First-principles data

Calculations on CdAg2Sn [F-43m] with PET-OMat-S (machine-learned potential) yield a volume of the unit cell of 340.6 Å³, a number of formula units Z of 4 and a volume per atom of 21.29 Å³.

Calculations on Li2Be2CTe [P4mm] with PBE yield a volume of the unit cell of 78.73 Å³ and a number of atoms in the cell of 6.

Calculations on Na3Y2(BO3)3 [Amm2] with r2SCAN yield a volume of the unit cell of 375.4 Å³ and a number of formula units Z of 2.

With PBEsol, we obtain for FrK2As [Fm-3m] a volume of the unit cell of 571.2 Å³, a number of formula units Z of 4 and a volume per atom of 35.70 Å³.